Computed values

1. triclinic Cd1 Hg2 O6 S1 (P-1): r²SCAN average Bader volume of Hg 22.1 Å3, average Bader volume of Cd 14.3 Å3, average Bader volume of S 3.6 Å3, average Bader volume of O 14.3 Å3
2. monoclinic Ag1 Ga3 Zr3 (C2/m): r²SCAN average Bader volume of Zr 16.6 Å3, average Bader volume of Ag 20.4 Å3, average Bader volume of Ga 20.7 Å3
3. orthorhombic Au1 Ba2 Pt2 (Immm): r²SCAN average Bader volume of Ba 25.5 Å3, average Bader volume of Pt 26.4 Å3, average Bader volume of Au 27.0 Å3
4. monoclinic C10H15NO (P21): r2SCAN+rVV10 average Bader volume of C 9.2 Å3, average Bader volume of H 6.3 Å3, average Bader volume of O 15.9 Å3, average Bader volume of N 9.7 Å3
5. orthorhombic Cu1 Pd1 Ti1 (Pnma): r²SCAN average Bader volume of Ti 9.8 Å3, average Bader volume of Pd 18.8 Å3, average Bader volume of Cu 14.1 Å3
6. NiPd4Cu4 (I4/mmm): r²SCAN average Bader volume of Ni 11.1 Å3, average Bader volume of Pd 15.4 Å3, average Bader volume of Cu 11.1 Å3
7. triclinic C28H26FeN4O18 (P-1): r2SCAN+rVV10 average Bader volume of N 13.1 Å3, average Bader volume of H 3.8 Å3, average Bader volume of Fe 8.3 Å3, average Bader volume of C 8.2 Å3, average Bader volume of O 16.1 Å3
8. orthorhombic Bi2 Cs2 In1 K1 (Ibam): r2SCAN+rVV10 average Bader volume of Cs 45.5 Å3, average Bader volume of K 23.3 Å3, average Bader volume of In 27.9 Å3, average Bader volume of Bi 59.6 Å3
9. tetragonal Au2 Rh1 Sc3 (P4/mmm): r²SCAN average Bader volume of Sc 10.7 Å3, average Bader volume of Rh 24.6 Å3, average Bader volume of Au 27.0 Å3
10. Zr2PtAl (Amm2): r²SCAN average Bader volume of Zr 15.8 Å3, average Bader volume of Pt 28.8 Å3, average Bader volume of Al 17.3 Å3
11. CrTiSnO6 (P42nm): r2SCAN+U average Bader volume of Cr 6.8 Å3, average Bader volume of Ti 6.8 Å3, average Bader volume of Sn 9.7 Å3, average Bader volume of O 12.1 Å3
12. triclinic Cr2 Mn1 O24 P6 Ti3 (P1): r2SCAN+U average Bader volume of Mn 9.6 Å3, average Bader volume of Cr 11.9 Å3, average Bader volume of Ti 6.9 Å3, average Bader volume of P 2.8 Å3, average Bader volume of O 15.4 Å3
13. tetragonal La4 Pt1 (I4/m): r²SCAN average Bader volume of La 33.1 Å3, average Bader volume of Pt 34.0 Å3
14. ScGa4 (Imma): r²SCAN average Bader volume of Sc 11.8 Å3, average Bader volume of Ga 18.5 Å3
15. monoclinic Al1 Cr2 Na3 Se6 (C2/m): r²SCAN average Bader volume of Na 9.4 Å3, average Bader volume of Al 5.6 Å3, average Bader volume of Cr 10.9 Å3, average Bader volume of Se 32.3 Å3
16. Sr2Pt3O8 (R-3m): r²SCAN average Bader volume of Sr 17.8 Å3, average Bader volume of Pt 13.9 Å3, average Bader volume of O 13.5 Å3